DFT results

Within DFT-r2SCAN, silver(II,III) oxide (Fm3̄m, #225) (remark: the magnetic order is undecided) is found to have a net magnetic moment of 0.00 μB/atom.
Within an independent-particle absorption spectrum (r²SCAN+rVV10, shifted to HSE06's gap), AgI₂ (P2₁/c, #14) is found to have a birefringence at 589 nm of 4.271 and a calculated height of the onset of absorption above the band gap of 0.47 eV.
NiB (Cmcm) (-1.2% biaxial strain in the (100) plane) was studied in DFT-PBEsol, where its longest distance from B to its first shell of neighbours equals 1.770 Å and its strain normal to the (100) plane equals 1.482 %.
Within DFT-PBE, body-centered cubic rubidium is found to have a density of states within about 0.2 eV of the Fermi level of 0.904 states/eV per atom and a mean Fermi velocity of 7.340 10⁵ m/s.
Measurements on AuZn (B2, Pm-3m) at ambient pressure find a = 3.14 Å. Within DFT-PBEsol, B2 AuZn (under 5 GPa pressure) is found to have a lattice constant a of 3.095 Å, a density of 14.69 g/cm³, a mean distance to the nearest neighbour of 2.681 Å, a shortest distance from Au to its first shell of neighbours of 2.681 Å, a longest distance from Au to its first shell of neighbours of 2.681 Å and a change in volume of -3.161 %.
PtCuAl3 (P3m1) was studied in DFT-PBE, where its volume equals 15.8 Å³/atom.
Within DFT-PBE, ZnIrF₇ (C2/m, #12) is found to have a calculated band gap of 0.41 eV.
ZnSiSbAs (Cc) was studied in DFT-HSE06, where its calculated least direct gap equals 1.54 eV, its calculated band gap with spin-orbit coupling equals 1.34 eV, its density equals 4.92 g/cm³ and its energy above competing phases equals 42 meV/atom.
BeZnS₂ (P4̄m2, #115) ([100] axis strained uniaxially by -2.4%) was studied in PET-OMAD-S (machine-learned potential), where its volume equals 16.4 Å³/atom.
Within DFT-r2SCAN, Y₂Fe₆Co₉Al₂ (R3̄m, #166) is found to have a calculated band gap of 0.00 eV.
Within DFT (LDA), C1b MnPtSb(110) surface (film 8.8 angstroms in thickness) is found to have a density of states within about 0.2 eV of the Fermi level of 0.307 states/eV per atom, a spin polarisation near the Fermi level of 71.84 % and a largest spin moment on one atom of 3.949 μB.
TaNb2Au2 (I4/mmm) (no spin) was studied in DFT-r2SCAN, where its density equals 14.31 g/cm³, its cohesive energy equals 5.71 eV/atom and its states at Fermi level equals 0.68 per eV per atom.
Within DFT-r2SCAN, dysprosium orthogallate (P6₃cm, #185) is found to have an electronic permittivity of 3.93, a lowest optical vibration at Γ of 79 cm⁻¹, a highest vibration at Γ, with the longitudinal shift of 725 cm⁻¹ and a mean frequency of the polar vibrations of 302 cm⁻¹.
ordered Mg₀.₅Zn₀.₅Se (R3m, #160) was studied in PET-OMAD-S (machine-learned potential), where its shear modulus (Hill average) equals 19.08 GPa, its Young's modulus (Hill average) equals 51.06 GPa, its elastic constant C11 equals 82.68 GPa, its elastic constant C12 equals 38.79 GPa, its elastic constant C13 equals 34.45 GPa and its elastic constant C33 equals 93.31 GPa.
Within r²SCAN+U+rVV10, Cs₃MnCl₅ (I4/mcm, #140) (remark: the magnetic order is undecided) is found to have a net magnetic moment of 0.00 μB/atom.
Within r²SCAN+D4, ScHS (P6̄m2, #187) is found to have a holes' least distance to the next band, among the states near their edge of 1.70 eV, a hole mass in the lightest direction of 0.12 mₑ, a hole mass in the heaviest direction of 0.93 mₑ and a holes' distance to the next band at their edge of 1.78 eV.
Within r²SCAN+rVV10, NaLaRhH6 (F-43m) is found to have a spin polarisation of the current, negative for the minority spin of 0.0 %, a root-mean-square Fermi velocity of 4.48 10⁵ m/s, a lowest plasma frequency of any direction of 2.83 eV, a resistivity times mean free path of 27.5 10⁻¹⁶ Ω m², a resistivity times mean free path, along the best axis of 27.5 10⁻¹⁶ Ω m² and a resistivity times mean free path, along the worst axis of 27.5 10⁻¹⁶ Ω m².
WAsSe (Amm2, #38) was studied in DFT-r2SCAN, where its density equals 9.20 g/cm³ and its cohesive energy equals 4.68 eV/atom.
VNbN₂ (P6̄m2, #187) was studied in revPBE, where its formation energy equals -1.10 eV/atom.
Within DFT-PBE, chalcopyrite lithium indium telluride(110) surface (film 4.6 angstroms in thickness) is found to have a surface ionization energy of 5.57 eV.
TaMo (Pm-3m) (1 + 1 superlattice) was studied in DFT-PBEsol, where its density of states within about 0.4 eV of the Fermi level equals 0.657 states/eV per atom, its Drude plasma energy (mean over directions) equals 8.186 eV and its resistivity times mean free path, ρλ (mean over directions) equals 6.680 10⁻¹⁶ Ω m².
Sr2NiSi (P63/mmc) was studied in DFT-r2SCAN, where its shear modulus equals 9 GPa and its Young's modulus equals 24 GPa.
Within DFT-r2SCAN, Sc₂RhIr (P4/mmm, #123) is found to have a phonon-limited resistivity at 300 K of 5.2 μΩ cm.
Within DFT-PBEsol, CuScS₂ (P3m1, #156) (temperature: 300) is found to have a lattice thermal conductivity in its best direction at 300 K by the Boltzmann equation in PBEsol of 6.00 W/(m K), a lattice thermal conductivity in its worst direction at 300 K by the Boltzmann equation in PBEsol of 4.41 W/(m K), a ratio of the best direction's lattice thermal conductivity to the worst's at 300 K by the Boltzmann equation in PBEsol of 1.36, a mean lattice thermal conductivity with one isotope of each element at 300 K by the Boltzmann equation in PBEsol of 5.50 W/(m K), a mean width of the phonons, as a share of their frequency, at 300 K by the Boltzmann equation in PBEsol of 2.6 % and a free path beyond which half of the heat is carried at 300 K by the Boltzmann equation in PBEsol of 59.8 nm.